Computed values

The (10-10) surface of IrRh2CoAl4 (space group R-3m) (3.6 Å film) was studied in MACE-MPA-0 (machine-learned potential), where its surface energy per unit area equals 2.27 J/m2. Within r2SCAN meta-GGA, a (310)-oriented Ta$_5$As$_4$ surface (space group I4/m) (outermost layer As (out of TaAs), subsurface Ta, As, Ta (out of TaAs) and Ta) is found to have a surface energy per unit area of 1.44 J/m2. a (201)-oriented Zr$_2$Tc$_2$C$_3$ surface (space group C2/m) was studied in DFT (PBEsol), where its surface energy per unit area equals 2.44 J/m2. a (110)-oriented Sc$_3$TaOs$_4$ surface (space group Im$\bar{3}$m) was studied in r2SCAN meta-GGA, where its surface energy per unit area equals 2.52 J/m2.